DFT results

BiWO4 (Cmcm) was studied in r²SCAN+U, where its convex hull distance ΔE_hull equals 41 meV per atom, its total DOS at the Fermi energy equals 0.08 per eV per atom, its unrenormalised electronic heat capacity coefficient equals 1.14 mJ/(mol K²), its mass per unit volume equals 9.20 g/cm^3 and its DOS at the Fermi level (SOC included) equals 0.10 per eV per atom. Within DFT (r2SCAN), Ni5Rh5Ir2 (C2/m) is found to have a convex hull distance ΔE_hull of 47 meV per atom, a cohesive energy per atom of 5.36 eV/atom, a total DOS at the Fermi energy of 1.31 per eV per atom, an unrenormalised electronic heat capacity coefficient of 37.0 mJ/(mol K²), a mass per unit volume of 13.07 g/cm^3 and a formation energy E_f calculated with spin–orbit coupling (SOC) of 0.026 eV/atom. Within r²SCAN+rVV10, FrCl8 (C2/m) is found to have a convex hull distance ΔE_hull of 74 meV per atom, a total DOS at the Fermi energy of 0.11 per eV per atom, an unrenormalised electronic heat capacity coefficient of 2.34 mJ/(mol K²), a mass per unit volume of 3.20 g/cm^3 and a formation energy E_f calculated with spin–orbit coupling (SOC) of -0.628 eV/atom. Within r²SCAN+rVV10, Y5Te5S2 (C2/m) is found to have a convex hull distance ΔE_hull of 49 meV per atom, a cohesive energy per atom of 5.22 eV/atom, a total DOS at the Fermi energy of 0.16 per eV per atom, an unrenormalised electronic heat capacity coefficient of 4.6 mJ/(mol K²), a mass per unit volume of 5.50 g/cm^3 and a formation energy E_f calculated with spin–orbit coupling (SOC) of -1.847 eV/atom. BaCaMg2Ga2 (P-3m1) was studied in DFT (r2SCAN), where its convex hull distance ΔE_hull equals 32 meV per atom, its cohesive energy per atom equals 2.55 eV/atom, its total DOS at the Fermi energy equals 0.51 per eV per atom, its unrenormalised electronic heat capacity coefficient equals 7.20 mJ/(mol K²) and its mass per unit volume equals 3.59 g/cm^3. Ac4CoBr5 (Immm) was studied in r²SCAN+rVV10, where its convex hull distance ΔE_hull equals 54 meV per atom, its cohesive energy per atom equals 4.33 eV/atom, its total DOS at the Fermi energy equals 0.27 per eV per atom, its unrenormalised electronic heat capacity coefficient equals 6.4 mJ/(mol K²), its mass per unit volume equals 6.58 g/cm^3 and its formation energy E_f calculated with spin–orbit coupling (SOC) equals -1.543 eV/atom. Within DFT (r2SCAN), ScMnAu4 (P4/mmm) is found to have a convex hull distance ΔE_hull of 18 meV per atom, a cohesive energy per atom of 4.06 eV/atom, a total DOS at the Fermi energy of 0.35 per eV per atom, an unrenormalised electronic heat capacity coefficient of 4.98 mJ/(mol K²), a mass per unit volume of 13.94 g/cm^3 and a formation energy E_f calculated with spin–orbit coupling (SOC) of -0.584 eV/atom. Within r²SCAN+U, CrSn2O5 (P-1) is found to have a convex hull distance ΔE_hull of 206 meV per atom, a total DOS at the Fermi energy of 0.18 per eV per atom, an unrenormalised electronic heat capacity coefficient of 3.44 mJ/(mol K²), a mass per unit volume of 6.22 g/cm^3 and a formation energy E_f calculated with spin–orbit coupling (SOC) of -1.822 eV/atom. Within DFT (r2SCAN), Sr2Cu2Ga3 (C2/m) is found to have a convex hull distance ΔE_hull of 87 meV per atom, a cohesive energy per atom of 3.17 eV/atom, a total DOS at the Fermi energy of 0.36 per eV per atom, an unrenormalised electronic heat capacity coefficient of 5.95 mJ/(mol K²) and a mass per unit volume of 5.22 g/cm^3. Within DFT (r2SCAN), Zr3PdPt2InAl2 (Amm2) is found to have a convex hull distance ΔE_hull of 10 meV per atom, a cohesive energy per atom of 5.66 eV/atom, a total DOS at the Fermi energy of 0.26 per eV per atom, an unrenormalised electronic heat capacity coefficient of 5.40 mJ/(mol K²), a mass per unit volume of 9.46 g/cm^3 and a formation energy E_f calculated with spin–orbit coupling (SOC) of -0.977 eV/atom. BaLa3In2 (Pm) was studied in DFT (r2SCAN), where its convex hull distance ΔE_hull equals 33 meV per atom, its cohesive energy per atom equals 3.56 eV/atom, its total DOS at the Fermi energy equals 0.58 per eV per atom, its unrenormalised electronic heat capacity coefficient equals 8.16 mJ/(mol K²) and its mass per unit volume equals 6.20 g/cm^3. Within DFT (r2SCAN), K4NaPu3O8 (R-3m) is found to have a convex hull distance ΔE_hull of 7 meV per atom, a cohesive energy per atom of 4.92 eV/atom, a total DOS at the Fermi energy of 0.55 per eV per atom, an unrenormalised electronic heat capacity coefficient of 20.6 mJ/(mol K²), a mass per unit volume of 6.48 g/cm^3 and a formation energy E_f calculated with spin–orbit coupling (SOC) of -2.622 eV/atom. Within DFT (r2SCAN), ZrMn5Ga7 (Imm2) is found to have a convex hull distance ΔE_hull of 87 meV per atom, a cohesive energy per atom of 3.45 eV/atom, a total DOS at the Fermi energy of 0.43 per eV per atom, an unrenormalised electronic heat capacity coefficient of 13.3 mJ/(mol K²) and a mass per unit volume of 7.26 g/cm^3. Zr13In3 (Amm2) was studied in DFT (r2SCAN), where its convex hull distance ΔE_hull equals 86 meV per atom, its cohesive energy per atom equals 5.21 eV/atom, its total DOS at the Fermi energy equals 1.01 per eV per atom, its unrenormalised electronic heat capacity coefficient equals 38.2 mJ/(mol K²) and its mass per unit volume equals 6.96 g/cm^3. AgMg3S4 (Pm-3m) was studied in DFT (r2SCAN), where its convex hull distance ΔE_hull equals 23 meV per atom, its cohesive energy per atom equals 3.74 eV/atom, its total DOS at the Fermi energy equals 0.14 per eV per atom, its unrenormalised electronic heat capacity coefficient equals 2.64 mJ/(mol K²) and its mass per unit volume equals 3.61 g/cm^3. PuWN3 (Ama2) was studied in DFT (r2SCAN), where its convex hull distance ΔE_hull equals 0.0 meV per atom, its cohesive energy per atom equals 6.19 eV/atom, its total DOS at the Fermi energy equals 0.09 per eV per atom, its unrenormalised electronic heat capacity coefficient equals 1.00 mJ/(mol K²), its mass per unit volume equals 10.25 g/cm^3 and its formation energy E_f calculated with spin–orbit coupling (SOC) equals -1.054 eV/atom. Within DFT (r2SCAN), Sc4CoPt3 (Pmmm) is found to have a convex hull distance ΔE_hull of 8 meV per atom, a cohesive energy per atom of 5.82 eV/atom, a total DOS at the Fermi energy of 0.31 per eV per atom, an unrenormalised electronic heat capacity coefficient of 5.84 mJ/(mol K²), a mass per unit volume of 9.91 g/cm^3 and a formation energy E_f calculated with spin–orbit coupling (SOC) of -1.065 eV/atom. Sr8NiIn2 (C2/m) was studied in DFT (r2SCAN), where its convex hull distance ΔE_hull equals 99 meV per atom, its cohesive energy per atom equals 2.32 eV/atom, its total DOS at the Fermi energy equals 0.62 per eV per atom, its unrenormalised electronic heat capacity coefficient equals 16.1 mJ/(mol K²) and its mass per unit volume equals 3.39 g/cm^3. TlAgSeS (I2_12_12_1) was studied in r²SCAN+rVV10, where its convex hull distance ΔE_hull equals 33 meV per atom, its cohesive energy per atom equals 3.03 eV/atom, its total DOS at the Fermi energy equals 0.007 per eV per atom, its unrenormalised electronic heat capacity coefficient equals 0.064 mJ/(mol K²), its mass per unit volume equals 6.55 g/cm^3 and its formation energy E_f calculated with spin–orbit coupling (SOC) equals -0.201 eV/atom. Ba6SrCa5 (C2/m) was studied in DFT (r2SCAN), where its convex hull distance ΔE_hull equals 48 meV per atom, its cohesive energy per atom equals 2.00 eV/atom, its total DOS at the Fermi energy equals 0.89 per eV per atom, its unrenormalised electronic heat capacity coefficient equals 25.1 mJ/(mol K²) and its mass per unit volume equals 2.77 g/cm^3. Within DFT (r2SCAN), Co12Zn2P7 (P-6) is found to have a convex hull distance ΔE_hull of 42 meV per atom, a cohesive energy per atom of 4.35 eV/atom, a total DOS at the Fermi energy of 0.36 per eV per atom, an unrenormalised electronic heat capacity coefficient of 17.8 mJ/(mol K²) and a mass per unit volume of 7.53 g/cm^3. Within DFT (r2SCAN), Ca4Ag2ZnGa (R-3m) is found to have a convex hull distance ΔE_hull of 42 meV per atom, a cohesive energy per atom of 2.61 eV/atom, a total DOS at the Fermi energy of 0.47 per eV per atom, an unrenormalised electronic heat capacity coefficient of 8.88 mJ/(mol K²) and a mass per unit volume of 4.30 g/cm^3. Within r²SCAN+rVV10, Sc5Cl8 (C2/m) is found to have a convex hull distance ΔE_hull of 4 meV per atom, a cohesive energy per atom of 4.56 eV/atom, a total DOS at the Fermi energy of 0.22 per eV per atom, an unrenormalised electronic heat capacity coefficient of 6.9 mJ/(mol K²) and a mass per unit volume of 2.78 g/cm^3. Ti3O (P-31c) was studied in DFT (r2SCAN), where its convex hull distance ΔE_hull equals 6 meV per atom, its cohesive energy per atom equals 5.75 eV/atom, its total DOS at the Fermi energy equals 0.53 per eV per atom, its unrenormalised electronic heat capacity coefficient equals 4.96 mJ/(mol K²) and its mass per unit volume equals 4.91 g/cm^3. HfTiMn (Amm2) was studied in DFT (r2SCAN), where its convex hull distance ΔE_hull equals 38 meV per atom, its cohesive energy per atom equals 4.82 eV/atom, its total DOS at the Fermi energy equals 0.99 per eV per atom, its unrenormalised electronic heat capacity coefficient equals 6.99 mJ/(mol K²), its mass per unit volume equals 8.92 g/cm^3 and its formation energy E_f calculated with spin–orbit coupling (SOC) equals -0.070 eV/atom. Within DFT (r2SCAN), Y5Pd2In4 (Pbam) is found to have a convex hull distance ΔE_hull of 0.0 meV per atom, a cohesive energy per atom of 4.29 eV/atom, a total DOS at the Fermi energy of 0.59 per eV per atom, an unrenormalised electronic heat capacity coefficient of 15.3 mJ/(mol K²) and a mass per unit volume of 6.91 g/cm^3. Zr2TiCo3 (Imma) was studied in DFT (r2SCAN), where its convex hull distance ΔE_hull equals 32 meV per atom, its cohesive energy per atom equals 5.36 eV/atom, its total DOS at the Fermi energy equals 0.55 per eV per atom, its unrenormalised electronic heat capacity coefficient equals 7.74 mJ/(mol K²) and its mass per unit volume equals 7.27 g/cm^3. Ba3Au4In7 (C2/m) was studied in DFT (r2SCAN), where its convex hull distance ΔE_hull equals 47 meV per atom, its cohesive energy per atom equals 3.21 eV/atom, its total DOS at the Fermi energy equals 0.55 per eV per atom, its unrenormalised electronic heat capacity coefficient equals 18.3 mJ/(mol K²), its mass per unit volume equals 8.89 g/cm^3 and its formation energy E_f calculated with spin–orbit coupling (SOC) equals -0.605 eV/atom. Within DFT (r2SCAN), ScZr2InC (P4/mmm) is found to have a convex hull distance ΔE_hull of 20 meV per atom, a cohesive energy per atom of 5.79 eV/atom, a total DOS at the Fermi energy of 0.46 per eV per atom, an unrenormalised electronic heat capacity coefficient of 5.40 mJ/(mol K²) and a mass per unit volume of 6.22 g/cm^3. FePd4Cu3 (P4/mmm) was studied in DFT (r2SCAN), where its convex hull distance ΔE_hull equals 0.0 meV per atom, its cohesive energy per atom equals 4.26 eV/atom, its total DOS at the Fermi energy equals 0.27 per eV per atom, its unrenormalised electronic heat capacity coefficient equals 5.04 mJ/(mol K²) and its mass per unit volume equals 10.44 g/cm^3. Within r²SCAN+rVV10, La2CuSe4 (P21/m) is found to have a convex hull distance ΔE_hull of 8 meV per atom, a cohesive energy per atom of 5.10 eV/atom, a total DOS at the Fermi energy of 0.08 per eV per atom, an unrenormalised electronic heat capacity coefficient of 1.26 mJ/(mol K²) and a mass per unit volume of 6.35 g/cm^3. Within DFT (r2SCAN), Pd4AuSn (C2/m) is found to have a convex hull distance ΔE_hull of 42 meV per atom, a cohesive energy per atom of 4.19 eV/atom, a total DOS at the Fermi energy of 0.42 per eV per atom, an unrenormalised electronic heat capacity coefficient of 5.88 mJ/(mol K²), a mass per unit volume of 12.76 g/cm^3 and a formation energy E_f calculated with spin–orbit coupling (SOC) of -0.339 eV/atom.